First-principles data

Compound & Symmetry & Case & Method & Remark & Result \\
\hline
RbErZnSe3 (rubidium erbium zinc selenide) & Cmcm & point defect Sb_Se & r2SCAN+rVV10, against HSE06's band edges & 4f levels left out & acceptor level position above Ev 1.07 eV; distance of the deepest charge transition level from the closer band edge 1.07 eV \\
MgBe2S3 (magnesium beryllium sulfide) & Cc & point defect Ag_Mg & r2SCAN, against HSE06's band edges & - & acceptor level position above Ev 1.56 eV; distance of the deepest charge transition level from the closer band edge 1.56 eV \\
BaTm2O4 & Cmcm & Na on Ba's site & r2SCAN, against HSE06's band edges & 4f levels left out & acceptor level position above Ev 1.07 eV; distance of the deepest charge transition level from the closer band edge 1.07 eV \\
4H-SiC & P63mc & B on C's site & r2SCAN+rVV10, against HSE06's band edges & - & acceptor level position above Ev 0.86 eV; distance of the deepest charge transition level from the closer band edge 0.86 eV; E_peak of the acceptor emission 2.07 eV; classical barrier for nonradiative carrier capture 4.81 eV \\
rhombohedral beta-CuSCN & - & point defect P_i & r2SCAN, against HSE06's band edges & - & acceptor level position above Ev 1.76 eV; distance of the deepest charge transition level from the closer band edge 1.66 eV \\